First-principles data

Compound, Space group, Functional, Result
YMg₄Ga₂, Cmmm, r2SCAN, conventional cell volume 302.1 Å³; number of formula units Z 2; volume per atom 21.58 Å³
ordered GaSe₀.₇₅S₀.₂₅, Cm, PET-OMat-S+D3(BJ) (machine-learned potential), conventional cell volume (16 atoms) 379.3 Å³
NbWTi₂O₈, Immm, PBEsol, conventional cell volume 261.0 Å³; number of formula units Z 2
Rb(O₂)F₂, P-1, r2SCAN+rVV10, conventional cell volume 85.60 Å³; number of formula units Z 1
VPt3, P63/mmc, vdW-DF-cx, conventional cell volume 116.3 Å³; number of atoms in the cell 8; volume per atom 14.54 Å³
CdCN₂, R-3m, r2SCAN, "conventional cell volume (hexagonal axes, Z = 3) 159.7 Å³"
RbOH, Cmc21, r2SCAN+D3, conventional cell volume 183.7 Å³; number of formula units Z 4
NaCaSb, F-43m, N12, conventional cell volume (12 atoms) 389.8 Å³
Mo₂IrNiGe₂, P-4m2, r2SCAN, conventional cell volume 86.65 Å³; number of formula units Z 1; volume per atom 14.44 Å³
Sc₃Tl, Pm-3m, SevenNet-l3i5 (machine-learned potential), conventional cell volume 92.64 Å³; number of formula units Z 1; volume per atom 23.16 Å³
Nb₂VN₃, P-6m2, r2SCAN, conventional cell volume (Z = 1) 60.78 Å³
TlSbO₃, P-31c, r2SCAN+rVV10, conventional cell volume 344.6 Å³; number of atoms in the cell 20; volume per atom 17.23 Å³
Y2ScAlO6, P-6m2, LDA, conventional cell volume (10 atoms) 122.2 Å³
Ga₂SiO₅, Pnma, PBE, conventional cell volume 375.1 Å³; number of atoms in the cell 32; volume per atom 11.72 Å³
4H-Ge, P63/mmc, CHGNet 0.3.0 (machine-learned potential), conventional cell volume (8 atoms) 190.9 Å³; volume per atom 23.87 Å³
Si₇C, P-43m, PET-OMat-S (machine-learned potential), conventional cell volume (Z = 1) 140.2 Å³; volume per atom 17.52 Å³